Simulation summary

| crystal | space group | theory | result | lab value |
|---|---|---|---|---|
| elpasolite Na2LiAlH6 | - | r2SCAN | volumetric mass density 1.47 g/cm3; decomposition energy ΔEd (compound minus competing phases) -10 meV per atom; atomisation energy per atom 2.44 eV/atom | density 1.405 g/cm³ |
| SrBi2F8 | C2/m | r2SCAN | volumetric mass density 6.93 g/cm3; decomposition energy ΔEd (compound minus competing phases) 29 meV per atom; atomisation energy per atom 4.25 eV/atom | - |
| CsVF3 | P63/mmc | r2SCAN+U | volumetric mass density 4.36 g/cm3; decomposition energy ΔEd (compound minus competing phases) 33 meV per atom | - |
| PtHgBi2 | P4/mmm | r2SCAN+rVV10 | volumetric mass density 13.54 g/cm3; atomisation energy per atom 3.03 eV/atom; density of states at the Fermi energy 0.39 per eV per atom | - |
| Sr2AlNbO6 | Fm-3m | r2SCAN | volumetric mass density 5.50 g/cm3; decomposition energy ΔEd (compound minus competing phases) -49 meV per atom; atomisation energy per atom 6.36 eV/atom | - |
| Y2NCl3 | C2/c | PBE | volumetric mass density 3.70 g/cm3; decomposition energy ΔEd (compound minus competing phases) 13 meV per atom; atomisation energy per atom 5.14 eV/atom | - |
| KFeS2 | C2/c | r2SCAN | volumetric mass density 2.64 g/cm3; decomposition energy ΔEd (compound minus competing phases) -57 meV per atom; atomisation energy per atom 3.90 eV/atom | density 2.563 g/cm³ |
| YSbOI | R3m | r2SCAN | volumetric mass density 5.20 g/cm3; decomposition energy ΔEd (compound minus competing phases) 84 meV per atom; atomisation energy per atom 4.86 eV/atom | - |